{"compound": "MoSSe", "space_group": "P3m1, no. 156", "method": "PBE+D3(BJ)", "unit-cell volume (12 atoms) [Å³]": 221.7}
{"compound": "atokite (Pd3Sn)", "method": "vdW-DF-C09", "unit-cell volume (Z = 1) [Å³]": 63.58, "volume per atom [Å³]": 15.90}
{"compound": "wadeite-type K2HfSi3O9", "method": "DFT-HSE06", "unit cell volume [Å³]": 427.2, "number of formula units Z": 2}
{"compound": "ordered CuInSe0.5S1.5", "space_group": "C2, no. 5", "method": "PBE0-1/3", "volume of the conventional unit cell [Å³]": 355.3, "number of atoms in the cell": 16}
{"compound": "NaLi2P", "space_group": "Fm-3m, no. 225", "method": "DFT-r2SCAN", "cell volume V (Z = 4) [Å³]": 243.4}
{"compound": "lead diselenide (PbSe2)", "space_group": "Fd-3m, no. 227", "method": "PET-OMat-S (machine-learned potential)", "cell volume [Å³]": 1438, "number of atoms in the cell": 48}
{"compound": "Cs2Al2P2S", "space_group": "C2/m", "method": "PET-OMat-S (machine-learned potential)", "unit cell volume [Å³]": 400.7, "number of formula units Z": 2}
{"compound": "β′-TiCu4", "method": "DFT-r2SCAN", "volume of the unit cell (Z = 2) [Å³]": 123.2, "volume per atom [Å³]": 12.32}
{"compound": "BaTaS3", "space_group": "P6_3/mmc, no. 194", "method": "DFT-r2SCAN", "cell volume V (Z = 2) [Å³]": 236.7, "volume per atom [Å³]": 23.67}
{"compound": "LaAuAgGe2", "space_group": "I-4m2", "method": "DFT-r2SCAN", "volume of the conventional unit cell [Å³]": 208.6, "number of atoms in the cell": 10}
{"compound": "ordered Cd0.25Zn0.75S", "space_group": "P-4m2, no. 115", "method": "DFT-HSE06", "unit cell volume (8 atoms) [Å³]": 169.9}
{"compound": "Ba2LuPaO6", "space_group": "Fm-3m, no. 225", "method": "DFT-r2SCAN", "cell volume (Z = 4) [Å³]": 663.2}
{"compound": "BaCaSi4", "space_group": "I-4m2, no. 119", "method": "DFT-r2SCAN", "cell volume V [Å³]": 277.2, "number of formula units Z": 2}
{"compound": "L21 HfCo2Ga", "method": "DFT-PBEsol", "unit cell volume [Å³]": 210.6, "number of formula units Z": 4, "volume per atom [Å³]": 13.16}
{"compound": "magnesium metasilicate (MgSiO3)", "space_group": "Cm, no. 8", "method": "SevenNet-l3i5+D3(BJ) (machine-learned potential)", "unit cell volume [Å³]": 194.7, "number of atoms in the cell": 20, "volume per atom [Å³]": 9.734}
{"compound": "fcc lithium", "method": "DFT-PBE", "cell volume V [Å³]": 80.91, "number of atoms in the cell": 4}
{"compound": "La3InTe2", "space_group": "Immm, no. 71", "method": "r2SCAN+rVV10", "unit cell volume (12 atoms) [Å³]": 412.2, "volume per atom [Å³]": 34.35}
{"compound": "Fe5C2", "space_group": "C2/c", "method": "DFT-r2SCAN", "remark": "doubtful", "unit cell volume (28 atoms) [Å³]": 262.6}
{"compound": "Ge2SSe", "space_group": "R-3m, no. 166", "method": "PET-OMAD-S (machine-learned potential)", "unit cell volume (hexagonal axes) [Å³]": 242.8, "number of formula units Z": 3}
{"compound": "MAX-phase Mo2GaC", "method": "DFT-PBEsol", "volume of the unit cell [Å³]": 104.1, "number of formula units Z": 2}
{"compound": "Sr2CuSi", "space_group": "Amm2, no. 38", "method": "MACE-MPA-0 (machine-learned potential)", "conventional cell volume (8 atoms) [Å³]": 230.6}
{"compound": "Sn3ZnO4", "space_group": "Pmm2, no. 25", "method": "PBE+D3(BJ)", "volume of the unit cell [Å³]": 138.8, "number of formula units Z": 1}
{"compound": "FeTi4(PO4)6", "space_group": "P-1, no. 2", "method": "r2SCAN+U", "unit cell volume (35 atoms) [Å³]": 441.0}
{"compound": "GeSi3", "space_group": "P2/m", "method": "GFN1-xTB (tight binding)", "unit cell volume [Å³]": 180.5, "number of formula units Z": 2, "volume per atom [Å³]": 22.56}